At the r2SCAN meta-GGA level, CrN2 in P-6m2 (remark: signs depend on the cell's orientation) shows a piezoelectric strain constant d22 of -3.4 pC/N.
At the r2SCAN+rVV10 level, Zr3TiN4 in R-3m shows a mass density of 6.90 g/cc, an E_hull (compound itself excluded from the hull) of 48 meV atom⁻¹, a cohesive energy E_c of 7.24 eV per atom and a density of states at the Fermi energy of 0.34 per eV per atom.
According to r2SCAN + spin-orbit coupling, AcLiFr2Br6 in #225 has a hole-band spin splitting of 0.00 meV, a valence-band spin-splitting constant of 0.00 eV Å, a conduction band spin-splitting energy of 0.00 meV and a k-linear conduction-band spin-splitting coefficient of 0.00 eV Å.
At the r2SCAN meta-GGA level, Zr3Se4 in #65 shows a mean Bader charge on zirconium atoms of 1.73 e and a mean Bader charge on selenium atoms of -1.30 e.
At the r2SCAN meta-GGA level, Ba2Cu2In in Cmmm shows a B_0 of 28 GPa.
At the r2SCAN+U level, Sn3CrBa4O12 in #229 shows an E_f of -2.53 eV per atom.
According to HSE06 hybrid DFT, S(N) in sinoite (disilicon dinitride oxide) has an E_ZPL (hole capture, initial charge -2) of 5.61 eV and a spectral width of the emission at room temperature (h⁺ capture, initial q = -2) of 0.88 eV.
At the r2SCAN meta-GGA level, a Ba3IrC3N3(0001) slab in #176 (outermost layer Ba3IrC3N3, subsurface Ba3IrC3N3) shows a surface energy of 0.60 J m⁻².
At the r2SCAN+U level, a lithium chromium diphosphate(001) slab in #4 (outermost layer O, subsurface PO and O) shows an occupied surface-state energy relative to the VBM of 0.99 eV, an energy separation of unfilled surface states below the conduction-band bottom of 0.31 eV and a half the trace of the surface stress tensor (tensile positive) of 0.0 N/m.
According to r2SCAN+rVV10, InS(010) grown on WSe2(0001) has a work of separation (WoS) of 0.27 J m⁻², a shortest interfacial contact distance of 3.47 angstrom and an interfacial dipole of 0.32 eV.
At the HSE06 hybrid DFT level, Nb3CsO8 in #63 shows a net magnetization of 0.00 Bohr magnetons per atom.
At the r2SCAN+rVV10 level, Cmcm ScGe(111) on P63mc CdS(10-10) shows a shortest interfacial contact distance of 2.54 angstrom and an interfacial dipole of -0.64 eV.
At the r2SCAN and r2SCAN+rVV10 level, InAgTeS in #24 (remark: has imaginary modes) shows a high-frequency dielectric constant of 8.16, a refractive index n of 2.86, an optical anisotropy Δn of 0.017, a normal-incidence reflectance below the band gap of 0.232, an electronic dipole polarizability of 19.1 Å³ per formula unit and a maximum polar-mode LO frequency ω_LO of 313 cm^-1.
According to HSE06 + spin-orbit coupling, holes in AgLa5S8 in #82 has a (S²σ/τ)_max at room temperature of 12 ×10¹⁰ W/(m K² s), a (S²σ/τ)_max at T = 600 K of 21 ×10¹⁰ W/(m K² s) and a (S²σ/τ)_max at T = 900 K of 23 ×10¹⁰ W/(m K² s).
At the r2SCAN + spin-orbit coupling level, VCoAs in Pnma shows an orbital moment of V for c-axis magnetisation of -0.007 Bohr magnetons, an orbital moment of Co for c-axis magnetisation of 0.017 Bohr magnetons, a μ_orb of V (spins ∥ b) of -0.007 Bohr magnetons and a μ_orb of Co (spins ∥ b) of 0.013 Bohr magnetons.
At the r2SCAN+U level, Cu2RuO5 in C2/m shows a net magnetization of 0.00 Bohr magnetons per atom.